When TiVCN (P3m1) is calculated with DFT (PBEsol), the Drude plasma energy (in the basal plane) is 4.168 eV, the Drude plasma energy (along c) is 2.204 eV, the resistivity times mean free path, ρλ (mean over directions) is 10.16 10⁻¹⁶ Ω m², the resistivity times mean free path, ρλ (in the basal plane) is 7.756 10⁻¹⁶ Ω m², the resistivity times mean free path, ρλ (along c) is 26.80 10⁻¹⁶ Ω m² and the Poisson's ratio (Hill average) is 0.274.